Calculated properties

Within r²SCAN+U, SrLaMnFeO6 (R3) is found to have a volume of the conventional unit cell (hexagonal axes, Z = 3) of 347.7 Å³.
SrMnNiGe2 (I-4m2) was studied in r2SCAN meta-GGA, where its volume of the conventional unit cell equals 187.7 Å³ and its number of formula units Z equals 2.
Ba3SrSe3Te (Pmmm) was studied in r2SCAN meta-GGA, where its volume of the conventional unit cell equals 296.7 Å³ and its number of formula units Z equals 1.
GeSb2SeTe3 (R3m) was studied in vdW-DF, where its volume of the conventional unit cell (hexagonal axes, 21 atoms) equals 729.0 Å³ and its volume per atom equals 34.71 Å³.